DFT results

compound & symmetry & functional & absorption of a small sphere in water (400 to 700 nm) [μm²/μm³] & absorption of a small sphere in water (700 to 1350 nm) [μm²/μm³] \\
\hline
RhPt2Au & R-3m & r²SCAN & 13 & 2.7 \\
CoAl2 & Fddd & r²SCAN & 13 & 7.7 \\
MgRhPdSb & F-43m & r²SCAN & 16 & 12 \\
Zr2CoGa8 & P4/mmm & r²SCAN & 12 & 5.1 \\
Ba4SrAl6 & P-6m2 & r²SCAN & 18 & 7.0 \\
Ca4ScIn5 & P4/mmm & r²SCAN & 21 & 6.6 \\
Ni7Pd & P-6m2 & r²SCAN & 14 & 3.4 \\
Mg3Au2Ge & P4/mmm & r²SCAN & 13 & 1.3 \\
ZnGaSb2 & I-42d & r2SCAN+rVV10 & 11 & 19 \\
TiIrAl & P-62m & r²SCAN & 11 & 2.4 \\
Nb5Pd4Au & P4/mmm & r²SCAN & 16 & 3.5 \\
Ca2Au3In & Fmmm & r²SCAN & 28 & 10 \\
AgTa2S4 & P3m1 & r2SCAN+rVV10 & 5.9 & 3.0 \\
CaMgGa4 & Immm & r²SCAN & 7.5 & 3.5 \\
PbHgO & P4/nmm & r2SCAN+rVV10 & 4.3 & 0.05 \\
Mg3In4 & I4/mmm & r²SCAN & 4.6 & 1.4 \\
Co4NiPt & Pmmm & r²SCAN & 13 & 3.2 \\
CaRh2Sn & P4/mmm & r²SCAN & 20 & 4.9 \\
V3CrIr4 & Cmmm & r²SCAN & 7.2 & 3.1 \\
Ca2Au4ZnGe3 & P-4m2 & r²SCAN & 22 & 6.3 \\
SbTe5 & P2/m & r2SCAN+rVV10 & 8.9 & 1.6 \\
SrCaAg4 & Imm2 & r²SCAN & 32 & 6.4 \\
MgPd6As2 & C2/m & r²SCAN & 22 & 4.9 \\
YMnNiSi2 & I-4m2 & r²SCAN & 15 & 7.0 \\
Ac4AuS7 & C2/m & r2SCAN+rVV10 & 2.7 & 7.7 \\
ZrPdSn & Pnma & r²SCAN & 14 & 4.4 \\
Rh3S4 & Fd-3m & r²SCAN & 15 & 10 \\
V2Ru2Ge & R-3m & r²SCAN & 6.4 & 3.6 \\
Sc2RhGa & P4/mmm & r²SCAN & 17 & 5.3 \\
Cr3RuRh2 & P4/mmm & r²SCAN & 11 & 2.7 \\
PdPt3In4 & R3 & r²SCAN & 16 & 4.1 \\
TiPd4In3 & P4/mmm & r²SCAN & 15 & 6.1 \\